DFT results

formula & space group & functional & density of states effective mass for electrons [m_0] & N$_{C}$ (300 K) [cm^-3] & CB1–CB2 separation [eV] & hole effective mass [m_0] & hole DOS effective mass [m_0] & effective density of states for holes at T = 300 K [cm^-3] \\
\hline
C16H15N3OS & P-1 & r2SCAN+rVV10 & 3.1 & 1.3e+20 & 0.02 & 34 & 15 & 1.4e+21 \\